Calculated properties

| Crystal | Symmetry | Theory | Plasma frequency [eV] | Rms Fermi velocity [×10⁵ m/s] | Resistivity times mean free path [×10⁻¹⁶ Ω m²] | Lowest plasma frequency [eV] | Highest plasma frequency [eV] | Resistivity times mean free path along best axis [×10⁻¹⁶ Ω m²] |
|---|---|---|---|---|---|---|---|---|
| Sc$_{5}$IrGa$_{2}$ | I4/mcm | r²SCAN | 1.85 | 2.09 | 32.2 | 1.62 | 1.96 | 28.6 |
| RhPt6Au | P4/mmm | r²SCAN | 6.21 | 4.78 | 7.20 | 5.60 | 6.50 | 6.58 |
| La$_{2}$Ge$_{9}$ | Pmmn | r²SCAN | 3.48 | 6.04 | 25.9 | 1.67 | 4.50 | 15.9 |
| Y$_{3}$Rh$_{5}$Ga$_{2}$ | P4/mbm | r²SCAN | 4.03 | 4.81 | 15.7 | 3.23 | 5.29 | 8.91 |
| CuAg$_{4}$Au$_{4}$ | I4/mmm | r²SCAN | 7.79 | 12.2 | 10.3 | 7.68 | 8.00 | 9.64 |
| Sc$_{2}$NbCo$_{2}$ | Immm | r²SCAN | 3.16 | 3.04 | 17.2 | 1.86 | 4.33 | 10.2 |
| Mg$_{2}$Ga$_{7}$ | P$\bar{3}$1m | r²SCAN | 7.94 | 12.1 | 9.93 | 6.13 | 8.70 | 8.49 |
| La4RhAg | C2/c | r²SCAN | 2.14 | 2.36 | 27.2 | 2.00 | 2.27 | 24.0 |